Calculated properties

Calculations on AgCoPO₄ (#2) with HSE06 yield a theoretical lowest direct bandgap of 3.56 eV.
With HSE06, we obtain for K₂MgUS₄ (#10) a theoretical lowest direct bandgap of 2.38 eV.